{"formula": "Ba2Lu2O5", "sg": "Ima2, no. 46", "case": "free holes", "xc": "HSE06 with spin–orbit coupling", "thermopower at 900 K for a doping level of 1e+18 cm⁻³ [μV/K]": 682, "thermopower at 900 K for a doping level of 1e+19 cm⁻³ [μV/K]": 484, "thermopower at 900 K for a doping level of 1e+20 cm⁻³ [μV/K]": 289, "thermopower at 900 K for a doping level of 1e+21 cm⁻³ [μV/K]": 120}
{"formula": "CoRh4Al5", "sg": "P4/mmm, no. 123", "xc": "r2SCAN with spin–orbit coupling", "Co orbital moment for magnetization along the c axis [Bohr magnetons]": 0.020}
{"formula": "Y2Pd3AgSn4", "sg": "P-4m2", "xc": "DFT-r2SCAN", "real relative permittivity (n² − k²) at 633 nm": -4.9, "imaginary relative permittivity (2nk) at 633 nm": 13}
{"formula": "RbHoSe2(0001) [R-3m] deposited on MoSe2(0001) [P6_3/mmc]", "xc": "r2SCAN+rVV10 with HSE06 band edges", "remark": "4f levels left out", "valence band discontinuity ΔE_v (positive if higher in RbHoSe2) [eV]": 1.01, "conduction band discontinuity ΔE_c (positive if higher in RbHoSe2) [eV]": 2.17}
{"formula": "ZrAs", "sg": "Fm-3m", "xc": "r2SCAN+rVV10", "density ρ [g cm⁻³]": 6.84, "energy above the convex hull of competing phases [meV atom⁻¹]": 63, "cohesion energy [eV per atom]": 5.81, "total DOS at the Fermi energy [per eV per atom]": 0.50}
{"formula": "Al5NAs4", "sg": "Imm2, no. 44", "case": "in the unit cell of Ga5NAs4", "xc": "DFT-r2SCAN", "lowest zone-centre optic mode frequency (negative when imaginary) [1/cm]": -44.87}
{"formula": "γ-cobalt metavanadate", "sg": "P-1, no. 2", "xc": "r2SCAN+U", "G-modulus [GPa]": 55.1, "E-modulus [GPa]": 140, "Poisson's ratio (μ)": 0.27, "density ρ [g cm⁻³]": 4.28, "B [GPa]": 95.9, "universal anisotropy index A^U": 0.51}
{"formula": "Nb6RuAl", "sg": "Pm-3, no. 200", "xc": "DFT-r2SCAN", "DOS(E_F) [per eV per atom]": 0.71}
{"formula": "amorphous tantalum tellurium oxide (Te/(Ta+Te) = 0.5)", "xc": "DFT-r2SCAN", "remark": "a learned potential made the glass", "static dielectric constant ε_0": 21.0}
{"formula": "Bi2IrO6", "sg": "Pc, no. 7", "xc": "DFT-r2SCAN", "DOS at the Fermi level (SOC included) [per eV per atom]": 0.17}
{"formula": "LaYAg2", "sg": "Fm-3m", "xc": "PET-OMat-S (machine-learned potential)", "longitudinal wave speed c_L in a polycrystal [km/s]": 3.313, "S-wave velocity of the polycrystalline material [km/s]": 1.488, "Debye characteristic temperature from elastic data [K]": 168.1}
{"formula": "Li2B6O9F2", "sg": "Cc, no. 9", "xc": "DFT-r2SCAN", "maximum longitudinal piezoelectric modulus e [C m⁻²]": 0.36, "maximum thickness-mode electromechanical coupling coefficient k_t² [%]": 3.5, "largest squared electromechanical coupling factor for thickness-shear vibration [%]": 4.3, "maximum clamped-film piezoelectric constant e_31,f [C m⁻²]": 0.34}
{"formula": "Nb32Ge15B", "sg": "Cm, no. 8", "xc": "DFT-r2SCAN", "ΔH_f [eV per atom]": -0.50}
{"formula": "YCrTiO5", "sg": "Pbam, no. 55", "case": "absolute temperature 600 K", "xc": "r2SCAN+U", "median phonon MFP for thermal transport [nm]": 12, "median group velocity v_g of the heat carriers [km/s]": 3.8, "median lifetime of the phonons responsible for heat conduction [ps]": 2.3}
{"formula": "SrCaZnAs2", "sg": "Cmc2_1, no. 36", "case": "(0 1 0) facet, Sr-terminated, with As beneath", "xc": "r2SCAN+rVV10", "surface energy per unit area [J/m2]": 0.98}
{"formula": "TiW7", "sg": "P4/mmm, no. 123", "xc": "DFT-r2SCAN", "ΔH_f [eV per atom]": -0.07}